## K3GdAs2S8 (C2/c)
r2SCAN+rVV10 results
second-order elastic constant C44: 8.0 GPa
second-order elastic constant C55: 14.6 GPa
second-order elastic constant C66: 10.0 GPa
second-order elastic constant C15: 3.5 GPa
second-order elastic constant C25: 1.9 GPa
second-order elastic constant C35: 10.6 GPa